First-principles data

[DFT-PBEsol] rhombohedral B₆Bi [No. 166]: unit cell volume (hexagonal axes) = 446.5 Å³, number of atoms in the cell = 42
[PET-OMat-S (machine-learned potential)] tetragonal LaYN₂ [No. 123]: unit cell volume = 67.24 Å³, number of atoms in the cell = 4, volume per atom = 16.81 Å³
[r2SCAN+U+rVV10] tetragonal Ca₂NiO₃Br [No. 129]: unit cell volume (Z = 2) = 206.5 Å³, volume per atom = 14.75 Å³
[DFT-r2SCAN] trigonal RbNaBeF₄ [No. 143]: unit cell volume (14 atoms) = 197.1 Å³
[PET-OMat-S (machine-learned potential)] rhombohedral CdZnSe₂ [No. 160]: unit cell volume (hexagonal axes, 12 atoms) = 320.4 Å³
[DFT-r2SCAN] K6Cu2SnAs4 [I222]: unit cell volume (26 atoms) = 794.8 Å³, volume per atom = 30.57 Å³
[DFT-r2SCAN] Hf20RhAg3Sn12 [P-31m]: unit cell volume (Z = 1) = 752.4 Å³, volume per atom = 20.90 Å³
[PET-OMAD-S (machine-learned potential)] monoclinic LiZnPTe₂Se₂ [No. 5]: unit cell volume = 380.1 Å³, number of atoms in the cell = 14
[DFT-r2SCAN] tetragonal Rb₂KPaF₈ [No. 119]: unit cell volume = 448.3 Å³, number of atoms in the cell = 24
[DFT-PBEsol] hexagonal SrZrSe₂ [No. 194]: unit cell volume = 189.8 Å³, number of formula units Z = 2
[r2SCAN+U] orthorhombic CeY₂PuO₈ [No. 47]: unit cell volume (Z = 1) = 152.5 Å³
[DFT-PBE] trigonal SnSi₃C₄ [No. 156]: unit cell volume = 95.39 Å³, number of atoms in the cell = 8
[PET-MAD-S 1.6 (machine-learned potential)] hexagonal ThZn₂ [No. 191]: unit cell volume (3 atoms) = 64.59 Å³
[DFT-PBEsol] tetragonal CsLiI₂ [No. 129]: unit cell volume = 318.1 Å³, number of atoms in the cell = 8
[MACE-MPA-0 (machine-learned potential)] antifluorite potassium monoxide: unit cell volume = 276.1 Å³, number of formula units Z = 4
[DFT-PBEsol] VZnCd2Ga3 [C2/m]: unit cell volume = 243.0 Å³, number of formula units Z = 2
[PET-MAD-S 1.6 (machine-learned potential)] tetragonal CdZnO₂ [No. 115]: unit cell volume = 55.31 Å³, number of atoms in the cell = 4, volume per atom = 13.83 Å³
[DFT-PBEsol] In2AlGaB2P6 [P1]: unit cell volume = 220.0 Å³, number of formula units Z = 1
[DFT-r2SCAN] monoclinic MgTa₂Mn [No. 12]: unit cell volume (Z = 12) = 823.7 Å³
[PBE+D3(BJ)] 2H-tantalum(IV) sulfide: unit cell volume (Z = 2) = 110.7 Å³
[revPBE] orthorhombic PdAg₃ [No. 65]: unit cell volume = 142.4 Å³, number of formula units Z = 2
[PET-MAD-S 1.6 (machine-learned potential)] hexagonal CdZnSn [No. 186]: unit cell volume (Z = 2) = 133.9 Å³, volume per atom = 22.32 Å³
[DFT-PBEsol] tetragonal PbCaCd₂O₄ [No. 123]: unit cell volume (Z = 1) = 120.6 Å³
[DFT-PBEsol] orthorhombic MgZnTe₂ [No. 26]: unit cell volume = 244.8 Å³, number of formula units Z = 2
[DFT-PBEsol] orthorhombic MnCd₃O₄ [No. 47] (remark: not the ground state): unit cell volume (Z = 1) = 99.00 Å³
[DFT-PBEsol] Pb3GeSn2 [Imm2]: unit cell volume (12 atoms) = 426.1 Å³, volume per atom = 35.51 Å³
[MACE-MPA-0 (machine-learned potential)] In2AlSb2As [Imm2]: unit cell volume (12 atoms) = 377.5 Å³, volume per atom = 31.45 Å³
[r2SCAN+U] Li3MnFeO6 [C2]: unit cell volume (22 atoms) = 197.8 Å³, volume per atom = 8.990 Å³
[DFT-PBEsol] rhombohedral sodium metaborate [No. 167]: unit cell volume (hexagonal axes, Z = 18) = 782.6 Å³
[DFT-HSE06] Sc3Hf2TaPt6 [Cmmm]: unit cell volume = 431.3 Å³, number of atoms in the cell = 24, volume per atom = 17.97 Å³
[vdW-DF-cx] monoclinic Bi₄Te₅S [No. 8]: unit cell volume (20 atoms) = 652.8 Å³
[DFT-PBEsol] tetragonal Li₂PbTa₂O₇ [No. 139]: unit cell volume = 284.7 Å³, number of formula units Z = 2